trigonal Be4GeTe5 (No. 156)
functional: HSE06 hybrid DFT
theoretical lowest direct bandgap: 2.27 eV

monoclinic SiSe2 (silicon(IV) selenide) (No. 14), at 600 K
functional: r2SCAN+rVV10
cutoff frequency for 50% of the phonon heat transport: 36 cm-1
cutoff frequency for 90% of the phonon heat transport: 150 cm-1

orthorhombic La2Rh4Sb3 (No. 64), 121Sb Mössbauer spectrum
functional: r2SCAN meta-GGA
⟨δ⟩ relative to InSb: 1.40 mm/s

DGG garnet
functional: r2SCAN meta-GGA
Ga–O nearest-neighbor distance: 1.84 Å
Dy–O nearest-neighbor distance: 2.34 Å

orthorhombic Ag5Al7 (No. 25)
functional: r2SCAN meta-GGA
400–700 nm absorption cross section per volume of a sphere in water in the small-particle limit: 8.0 μm²/μm³
700–1350 nm absorption cross section per volume of a sphere in water in the small-particle limit: 1.7 μm²/μm³

tetragonal Mg4MnPt5 (No. 123)
functional: r2SCAN meta-GGA
DOS(EF) (with SOC): 0.23 per eV per atom
E_coh (SOC): 4.42 eV per atom

CaVSi2O6 (C2/c)
functional: r2SCAN+U
remark: without LO-TO splitting
ω_max(Γ): 1053 cm-1

trigonal TlBaScF6 (No. 149)
functional: r2SCAN meta-GGA
per-atom electron population of the occupied Tl(6s) states: 1.9
centre of gravity of the occupied Tl 6s states with respect to the top of the valence band: -1.82 eV
per-atom electron population of the occupied Tl(6p) states: 0.4
centre of gravity of the occupied Tl 6p states with respect to the top of the valence band: -2.92 eV
per-atom electron population of the occupied Ba(5p) states: 5.9
centre of gravity of the occupied Ba 5p states with respect to the top of the valence band: -10.09 eV

tetragonal RhSn2 (No. 140), -1% biaxial strain in the (001) plane
functional: PBEsol+DMFT
theoretical bandgap energy: 0.0 eV
observed: unstrained RhSn2 (C16, I4/mcm): band gap 0 eV (a metal, no gap)

C8H6Cl2CuN2 (C2/m)
functional: HSE06 hybrid DFT
theoretical lowest direct bandgap: 2.89 eV

WCoP (Pnma)
functional: r2SCAN meta-GGA
450 nm reflectance: 48 %
550 nm reflectance: 54 %
633 nm reflectance: 54 %
650 nm reflectance: 54 %

Sc2RhAl (Fm-3m)
functional: r2SCAN meta-GGA
imaginary part of the dielectric constant due to interband transitions at 3 eV: 14
imaginary part of the dielectric constant due to interband transitions at 5 eV: 9.8

rhombohedral Rb3Y3NpTe8 (No. 166)
functional: r2SCAN+rVV10
me* (DOS): 6.2 mₑ
conduction band effective density of states Nc at room temperature: 3.8e+20 cm⁻³
separation between the lowest conduction band and the next one of the same spin: 0.00 eV
exchange splitting between the conduction band minima of the two spin channels: 1.11 eV
effective mass of a hole (m*h): 1.1 mₑ
density-of-states mass md* for holes: 1.5 mₑ

PrCrTeO6 (P-31c)
functional: r2SCAN+U
conduction-band effective mass: 0.87 mₑ

monoclinic Ba3Ga2Sb4 (No. 12), holes
functional: r2SCAN+SOC
remark: The undoped crystal's own electrons and holes change the coefficient by 10 μV/K or more up to 10²⁰ per cm³ at 300 K, up to 10²¹ at 600 K and up to 10²¹ at 900 K, and the second set's often at heavier doping and lower temperature too. Those values, of which some even have their sign reversed, hang on the overlap, and on giving electrons and holes the same relaxation time. r2SCAN can close a real gap. HSE06 gives these bands no gap
Seebeck coefficient S at T = 600 K and doping concentration 1e+18 cm⁻³: 0 μV/K
Seebeck coefficient S at T = 600 K and doping concentration 1e+19 cm⁻³: 1 μV/K
Seebeck coefficient S at T = 600 K and doping concentration 1e+21 cm⁻³: 48 μV/K

monoclinic ordered GeSe0.2S0.8 (No. 12)
functional: r2SCAN meta-GGA
modulus of rigidity: 46.7 GPa
modulus of elasticity in tension: 109 GPa
negative ratio of transverse to axial strain: 0.16
mass per unit volume: 4.68 g/cm³
incompressibility K: 53.5 GPa
universal anisotropy index A^U: 0.99